First-principles data

C15 ZrV2
functional: PBEsol
unit cell volume: 382.4 Å³
number of formula units Z: 8

tetragonal Ni2IrPtCu2Al2 [No. 115]
functional: SG4
unit cell volume: 100.3 Å³
number of atoms in the cell: 8